Simulation summary

[r2SCAN] CrGeO4 (space group I41md, tetragonal): magnetic moment per formula unit = 2.00 μB